Computed values

crystal & symmetry & theory & unit cell volume [Å³] & number of atoms in the cell \\
\hline
AgCdSbS$_{4}$ & I$\bar{4}$, No. 82 & DFT (PBEsol) & 358.1 & 14 \\